Sr₂IrPtIn₄ (Amm2, #38); r²SCAN; compression modulus 60 GPa
Pb₃MgSnSe₅ (R3̄m, #166), ordering with R3̄m symmetry, 33% of pairs unlike; GGA-PBEsol; computed energy band gap 0.0 eV
Y₂NiZn₃ (Pmm2, #25); r²SCAN; L* 82; CIELAB a* 4; CIELAB b* 5; colour coordinate C* (CIELAB) 6
Sc₁₂MgNi₆ (Im3̄, #204); r²SCAN; EFG V_zz (Sc) -1.41 ×10²¹ V/m²; asymmetry parameter η of the Sc EFG tensor 0.70; abs(C_Q) for Sc 7.50 MHz; highest pure quadrupole resonance frequency of scandium 1.52 MHz; EFG V_zz (Mg) 0.00 ×10²¹ V/m²; EFG V_zz (Ni) -6.64 ×10²¹ V/m²
gahnite (ZnAl₂O₄), V_{Zn} defect, in the growth limit that most favours this defect; r2SCAN with HSE06 band edges; midgap formation energy 2.29 eV
Sc₄Ag₃ (I4/mmm, #139); r²SCAN; saturation magnetisation μ_0M_s 0.23 T; spin polarization at the Fermi level 30 %
Ag2CdSiSe2S2 (C2); r²SCAN; elastic stiffness constant C46 -1.7 GPa
AgIn5Se8 (P-42m), Ag on In's site, site 1b at 0.5 0.5 0.5, in the growth that favours it most; r2SCAN+rVV10 with HSE06 band edges (remark: further charges may be stable); midgap formation energy 0.71 eV